DFT results

TiNb7 [I4/mmm] by r²SCAN -> volume 18 Å³/atom
Ca4SnN4 [P-1] by HSE -> volume 17 Å³/atom
PtS2 (0001)/InN (0001)A by r²SCAN+rVV10 with HSE06 band edges -> hole barrier from PtS2 into InN 0.91 eV, electron barrier from InN into PtS2 1.43 eV
SrC4O4·3H2O [P-1] by r²SCAN+rVV10 -> EFG Vzz (Sr) -2.07 ×10²¹ V/m², EFG asymmetry (Sr) 0.80, Sr NQCC (absolute value) 15.3 MHz, Sr NQR frequency ν_NQR (highest line) 2.41 MHz
ScMgPdPt [F-43m] by r²SCAN (remark: metallic, and in good metals electrons carry most of the heat) -> Pugh's ratio B/G 3.87, compressional wave velocity 4.30 km/s, shear-wave speed cs 1.88 km/s, average sound velocity 2.13 km/s, T_Debye 248 K, κ_min 0.69 W/(m K)
Zn2SeS [P-4m2], hole carriers by r²SCAN with spin–orbit coupling -> maximum power factor divided by relaxation time at 300 K with a Seebeck coefficient magnitude of at least 100 μV/K 8.6 ×10¹⁰ W/(m K² s)
Tm2Ru2O7 [Fd-3m] by r²SCAN -> root-mean-square displacement of Tm along one axis at 0 K 0.032 Å, root-mean-square displacement of Ru along one axis at 0 K 0.029 Å, root-mean-square displacement of O along one axis at 0 K 0.053 Å
C4H10CuN12 [P2_1/c] by r²SCAN+rVV10 -> DOS effective mass md* of the conduction band 11 m₀, effective density of states at the conduction band edge at 300 K 9.1e+20 cm⁻³, energy of the next same-spin conduction band above the lowest conduction band 0.00 eV, opposite-spin CB edge relative to the overall CB minimum 2.24 eV, mh* 6.7 m₀, valence-band density-of-states effective mass 5.0 m₀
Ba6Si2O [P21/c] by r²SCAN -> number of electrons per f.u. not assigned to any atom 0.53
lithium hexachlorohafnate [P-31m] by HSE06+D3 -> calculated band gap including spin-orbit coupling 5.01 eV, energy above the convex hull of competing phases 27 meV atom⁻¹
MoCr7 [I4/mmm], ε_biax = +2% in the (001) plane by SCAN+rVV10 -> volume 12 Å³/atom
Y6GeSe4 [Cmcm] by r²SCAN+rVV10 -> Se 4p electron count per atom (filled states) 4.6, selenium 4p band centre (filled states only, Fermi level at zero) -4.99 eV
CaPtGaAl2 [I4mm] by r²SCAN -> Pt 5d electron count per atom (filled states) 9.1, platinum 5d band centre (filled states only, Fermi level at zero) -3.93 eV, Ga 4s electron count per atom (filled states) 1.2, gallium 4s band centre (filled states only, Fermi level at zero) -6.46 eV, Ga 4p electron count per atom (filled states) 2.7, gallium 4p band centre (filled states only, Fermi level at zero) -2.60 eV
MgRu3B4 [Cmcm] by r²SCAN -> 4d-projected local density of states at the Fermi level per eV per ruthenium atom 0.70, 2p-projected local density of states at the Fermi level per eV per boron atom 0.15
amorphous C58Si42 at 2.315 g/cm³ by r²SCAN with HSE06's shift (remark: a learned potential made the glass; this method failed a lab check: refractive index) -> index of refraction at 633 nm 2.750
NiSn2F6 [P-3] by r²SCAN+U+rVV10 -> electron affinity of an isolated layer 3.32 eV, layer thickness between outermost atomic planes 1.76 Å, layer strain upon isolation from the bulk 0.3 %, interlayer distance in the bulk crystal 4.27 Å, closest atomic contact between neighboring layers 3.07 Å
aluminium sulphide [R-3c] by r²SCAN -> maximum directional lattice thermal conductivity at 300 K from the Boltzmann transport equation with r2SCAN 12.79 W/(m K)
LiH3NBr [P21], on the lattice of LiH3NI by HSE06+BSE -> binding energy Eb of the lowest-energy direct exciton 1.086 eV, photon energy of the first optically allowed exciton resonance 4.276 eV, refractive index at 589 nm including excitonic effects 1.740
AgScW2O8 [C2/c] by r²SCAN -> DOS effective mass md* of the conduction band 3.1 m₀, effective density of states at the conduction band edge at 300 K 1.3e+20 cm⁻³, ΔE to next CB 0.23 eV, mh* 5.0 m₀, valence-band density-of-states effective mass 7.0 m₀, hole effective density of states (Nv) at 300 K 4.6e+20 cm⁻³
BaPtBi [C2/m] by r²SCAN+rVV10 -> Bi 6p electron count per atom (filled states) 4.0, bismuth 6p band centre (filled states only, Fermi level at zero) -2.54 eV
AgAlTe0.5S1.5 [I-42d], random mixed crystal by r²SCAN+rVV10 -> mixing energy 29.4 meV atom⁻¹, Ω (regular solution model) 0.314 eV per shared site, theoretical density 4.46 g/cm3, unit-cell volume increase over the Vegard value -0.5 %
rock-salt AgCl [Fm-3m] by r²SCAN-L -> E_form -0.6 eV/atom [measured: formation enthalpy = -127.1 kJ/mol (chlorargyrite, 298.15 K)]
1L-WTeSe/1L-PtSe2 by HSE06 with r²SCAN's spin-orbit shift -> calculated bandgap of PtSe2 1.741 eV, calculated bandgap of WTeSe 1.493 eV
K3(CO3)F [R-3c], Cl on O's site, in the growth that favours it most by r²SCAN with HSE06 band edges -> defect formation energy with EF halfway between the VBM and CBM 2.90 eV
Zn2N [Pnnm] by HSEsol -> frequency of the lowest Γ-point optical mode (negative values denote imaginary frequencies) -48.84 cm-1
cubic boron monoarsenide [F-43m], complex formed by substitutional carbon on the arsenic site and an arsenic-site vacancy by HSE (remark: C_As–v_As(-1) can rearrange into a lower defect; v_As(0) can rearrange into a lower defect) -> binding energy (energy released on pairing) for C_As′ + V_As^{×} -> (C_As-V_As)′ 0.61 eV
LiTlOs2O8 [C2/m] by r²SCAN -> degree of transport spin polarisation 100 %
Ga4Al3P6As [R3m], +1% biaxial strain in the (10-10) plane, other dimensions held by GGA-PBEsol (remark: doubtful) -> average electron effective mass 0.37 m₀
chalcopyrite cadmium silicon diarsenide by r²SCAN -> hydrostatic pressure coefficient of the energy gap 102 meV/GPa, calculated band gap volume deformation potential -6.98 eV, calculated aV (lowest direct gap) -6.98 eV, bulk modulus −V(∂P/∂V) 68.4 GPa
La2ZnGe [P2_1/m] by r²SCAN -> modulus of rigidity (G) 29.5 GPa, Young's modulus (Y) 74.9 GPa, Poisson ratio 0.27, theoretical density 6.31 g/cm3, bulk modulus −V(∂P/∂V) 54.5 GPa, universal elastic anisotropy index 0.50
NiSi2 (110) deposited on SiC (110) (F-43m) by r²SCAN+rVV10 -> shortest nearest-neighbour distance across the interface 1.91 Å, interfacial dipole -0.55 eV
ZrGeF6 [P2/c] by r²SCAN and r²SCAN+rVV10 -> max. polar LO freq. 615 cm-1